Calculations on CuNiCrO4 (Imma) with r2SCAN+U yield a shear modulus of 60.8 GPa, a Young's modulus of 165 GPa, a Poisson ratio of 0.36, a density of 5.66 g/cm³, a hydrostatic bulk modulus of 187 GPa and a universal anisotropy index of 0.68.
With r2SCAN, we obtain for Co3Ge7 (Im-3m) a shear modulus of 78 GPa and a Young's modulus of 198 GPa.
With r2SCAN, we obtain for Zr3Zn2Ga (Cmmm) a shear modulus of 30.8 GPa, a Young's modulus of 84.6 GPa, a Poisson ratio of 0.37, a density of 7.12 g/cm³, a hydrostatic bulk modulus of 111 GPa and a universal anisotropy index of 13.
With r2SCAN, we obtain for Ti2Mn2CoRhGe2 (P-4m2) a shear modulus of 125 GPa, a Young's modulus of 317 GPa, a Poisson ratio of 0.26, a density of 8.47 g/cm³, a hydrostatic bulk modulus of 222 GPa and a universal anisotropy index of 0.00.
With r2SCAN+U, we obtain for Mn3Cr2Si3O12 garnet a shear modulus of 78.3 GPa, a Young's modulus of 204 GPa, a Poisson ratio of 0.30, a density of 4.43 g/cm³, a hydrostatic bulk modulus of 169 GPa and a universal anisotropy index of 0.10.
Calculations on MgIrTaO6 (P42nm) with r2SCAN yield a shear modulus of 96.4 GPa, a Young's modulus of 249 GPa, a Poisson ratio of 0.29, a density of 8.22 g/cm³, a hydrostatic bulk modulus of 200 GPa and a universal anisotropy index of 1.4.
With r2SCAN, we obtain for Hf3Ir2Sn3 (P-62m) a shear modulus of 63.3 GPa, a Young's modulus of 166 GPa, a Poisson ratio of 0.31, a density of 13.4 g/cm³, a hydrostatic bulk modulus of 147 GPa and a universal anisotropy index of 0.19.
Calculations on Ba2BiGaO6 (Fm-3m) with r2SCAN yield a shear modulus of 80.9 GPa, a Young's modulus of 203 GPa, a Poisson ratio of 0.25, a density of 7.75 g/cm³, a hydrostatic bulk modulus of 137 GPa and a universal anisotropy index of 0.32.
Calculations on half-Heusler NiZnSb with r2SCAN yield a shear modulus of 43 GPa and a Young's modulus of 114 GPa.
With r2SCAN+U, we obtain for CaNiF4 (C2/c) a shear modulus of 42.7 GPa, a Young's modulus of 111 GPa, a Poisson ratio of 0.30, a density of 3.96 g/cm³, a hydrostatic bulk modulus of 92.8 GPa and a universal anisotropy index of 0.29.
Calculations on Sc5MgCu6 (Immm) with r2SCAN yield a shear modulus of 41.0 GPa, a Young's modulus of 107 GPa, a Poisson ratio of 0.30, a density of 5.22 g/cm³, a hydrostatic bulk modulus of 89.5 GPa and a universal anisotropy index of 0.25.
Calculations on Ba2LaTi3O9 (Cmmm) with r2SCAN+U yield a shear modulus of 104 GPa, a Young's modulus of 264 GPa, a Poisson ratio of 0.26, a density of 6.16 g/cm³, a hydrostatic bulk modulus of 185 GPa and a universal anisotropy index of 0.02.
With r2SCAN, we obtain for Y3Al4 (Immm) a shear modulus of 51.9 GPa, a Young's modulus of 124 GPa, a Poisson ratio of 0.20, a density of 3.85 g/cm³, a hydrostatic bulk modulus of 65.6 GPa and a universal anisotropy index of 1.1.
With r2SCAN+rVV10, we obtain for C7H9Cl4Hg2NO (P-1) a shear modulus of 4.8 GPa, a Young's modulus of 13.2 GPa, a Poisson ratio of 0.36, a density of 3.47 g/cm³, a hydrostatic bulk modulus of 15.8 GPa and a universal anisotropy index of 2.8.
With r2SCAN, we obtain for HfNi4Pd (F-43m) a shear modulus of 101 GPa, a Young's modulus of 260 GPa, a Poisson ratio of 0.29, a density of 11.4 g/cm³, a hydrostatic bulk modulus of 209 GPa and a universal anisotropy index of 0.02.
Calculations on Fe2Pt3Au (P4/mmm) with r2SCAN yield a shear modulus of 54.8 GPa, a Young's modulus of 151 GPa, a Poisson ratio of 0.38, a density of 16.7 g/cm³, a hydrostatic bulk modulus of 205 GPa and a universal anisotropy index of 0.48.
Calculations on CaAl2Si2-type BaMg2As2 with r2SCAN+rVV10 yield a shear modulus of 37.4 GPa, a Young's modulus of 90.1 GPa, a Poisson ratio of 0.20, a density of 4.17 g/cm³, a hydrostatic bulk modulus of 50.8 GPa and a universal anisotropy index of 0.22.
With r2SCAN, we obtain for Ba4GeN4 (P-1) a shear modulus of 20.2 GPa, a Young's modulus of 54.1 GPa, a Poisson ratio of 0.34, a density of 6.01 g/cm³, a hydrostatic bulk modulus of 55.1 GPa and a universal anisotropy index of 1.2.
With r2SCAN+rVV10, we obtain for BaYAgTe3 (Cmcm) a shear modulus of 20.7 GPa, a Young's modulus of 53.2 GPa, a Poisson ratio of 0.28, a density of 6.19 g/cm³, a hydrostatic bulk modulus of 40.3 GPa and a universal anisotropy index of 1.0.
With r2SCAN+U, we obtain for MnOs2O6 (P-31m) a shear modulus of 72 GPa and a Young's modulus of 181 GPa.
Calculations on SnSbSe3 (P2_1/m) with r2SCAN+rVV10 yield a shear modulus of 12 GPa and a Young's modulus of 32 GPa.
With r2SCAN, we obtain for HfRuRhIn (F-43m) a shear modulus of 103 GPa, a Young's modulus of 265 GPa, a Poisson ratio of 0.28, a density of 12.5 g/cm³, a hydrostatic bulk modulus of 199 GPa and a universal anisotropy index of 0.03.
Calculations on Pd3Se2 (Cmcm) with r2SCAN yield a shear modulus of 30.7 GPa, a Young's modulus of 85.2 GPa, a Poisson ratio of 0.39, a density of 9.20 g/cm³, a hydrostatic bulk modulus of 127 GPa and a universal anisotropy index of 0.12.
Calculations on Cu3As (P63cm) with r2SCAN+rVV10 yield a shear modulus of 26 GPa and a Young's modulus of 73 GPa.